Computed values

Ba12Ga3O4 (Im-3, No. 204), (110) surface by RPBE (remark: relaxed again to a volume 8% larger than its try's) => RPBE-calculated nitrogen adsorption energy ΔE_N* -0.86 eV
ZnTcO3 (Pca2_1, No. 29) by DFT (r2SCAN) => modulus of rigidity 84 GPa, Young's modulus of elasticity 223 GPa
LaAlF6 (R-3) by HSE06+BSE (remark: doubtful) => binding energy Eb of the lowest-energy direct exciton 3.103 eV, photon energy of the first optically allowed exciton resonance 6.535 eV, refractive index n at 589 nm with electron-hole interaction 1.406
Hf3PdCu2Zn3 (P-62m, No. 189) by MACE-MPA-0 (machine-learned potential) (remark: without LO-TO splitting) => highest optical phonon frequency at Γ 193 cm⁻¹
MoZn (P2_1/m, No. 11) by DFT (r2SCAN) => electric field gradient Vzz at Mo -5.82 ×10²¹ V/m², quadrupole asymmetry parameter for molybdenum 0.84, magnitude of CQ(Mo) 3.09 MHz, highest Mo NQR frequency 0.840 MHz, electric field gradient Vzz at Zn -3.85 ×10²¹ V/m², quadrupole asymmetry parameter for zinc 0.98
BaScZn2 (P4/mmm, No. 123) by DFT (r2SCAN) => average volume per atom 24.6 Å^3/atom
La2RhCuAs2O2 (P-4m2, No. 115) by DFT (r2SCAN) => C11 172 GPa, C12 62.0 GPa, C13 68.3 GPa, C33 106 GPa, C44 37.8 GPa, C66 45.8 GPa
Pb(N3)Cl (P21/m) by DFT (r2SCAN) (remark: without LO-TO splitting) => highest optical phonon frequency at Γ 2096 cm⁻¹
amorphous Ga21Se79 by r2SCAN+rVV10 (remark: a learned potential made the glass; this method failed its lab check; its conductivities tend to be low) => thermal conductivity (Allen-Feldman, 600 K) 0.155 W/m-K
GaAl2Sb3 (Cc), Sm on Ga's site, in the growth that favours it most by r2SCAN+rVV10 with HSE06 band edges => defect formation energy with EF halfway between the VBM and CBM 2.59 eV
Sc6In2C (Fm-3m, No. 225) by DFT (r2SCAN) => interstitial electron count per f.u. 0.66
Y2Sc2Si2N (I4/mmm) by DFT (r2SCAN) => modulus of rigidity 67.8 GPa, Young's modulus of elasticity 166 GPa, transverse contraction ratio 0.23, calculated density 4.06 g/cm³, modulus of hydrostatic compression 101 GPa, universal anisotropy index A^U 0.28